tetragonal CaPd₂Al₂ [#139] / GGA-PBEsol / volume of the conventional unit cell: 186.3 Å³ / number of formula units Z: 2 / volume per atom: 18.63 Å³
tetragonal Cu₂In [#139] / GGA-PBEsol / cell volume (6 atoms): 87.29 Å³
spinel MnIn₂O₄ / r2SCAN+U / unit cell volume (Z = 8): 740.9 Å³
monoclinic AuGeSiP₃ [#8] / r²SCAN / unit-cell volume (12 atoms): 238.0 Å³ / volume per atom: 19.83 Å³
tetragonal Pd₅Au₄Sn [#83] / r²SCAN / unit cell volume (10 atoms): 164.4 Å³
CaCdPH [R-3m] / GGA-PBEsol / cell volume V (hexagonal axes): 438.3 Å³ / number of formula units Z: 6
CaSnO3 [R-3] / rigid-ion Morse (force field) / conventional cell volume (hexagonal axes, Z = 6): 401.2 Å³
tetragonal Y₂NiZn₇ [#115] / r²SCAN / unit cell volume: 172.0 Å³ / number of atoms in the cell: 10
rhombohedral Ge₃Si₆C₅ [#160] / GFN1-xTB (tight binding) (remark: doubtful: it relaxed to a cell whose proportions differ from the given one's by over 8%) / conventional cell volume (hexagonal axes, Z = 3): 597.3 Å³ / volume per atom: 14.22 Å³
tetragonal SrCaZr₂O₆ [#123] / GGA-PBEsol / unit cell volume: 139.6 Å³ / number of formula units Z: 1 / volume per atom: 13.96 Å³
monoclinic Na₂LiRh₃O₆ [#12] / SevenNet-l3i5 (machine-learned potential) / volume of the unit cell (24 atoms): 260.7 Å³
orthorhombic InAl₄As₅ [#20] / r2SCAN+rVV10 / cell volume: 946.4 Å³ / number of formula units Z: 4